DFT results

| Compound | Symmetry | Method | Result |
|---|---|---|---|
| rhombohedral CdNi3O6 | R3 | PBE | unit cell volume (hexagonal axes) 305.1 Å³; number of atoms in the cell 30 |
| orthorhombic BaCaPt2 | Pmmn | r2SCAN | unit cell volume 210.5 Å³; number of formula units Z 2 |
| Ga3As2Sb | Imm2 | PBEsol | unit cell volume (12 atoms) 297.3 Å³; volume per atom 24.77 Å³ |
| tetragonal cadmium germanium nitride | I-4m2 | rev-vdW-DF2 | unit cell volume (8 atoms) 167.6 Å³ |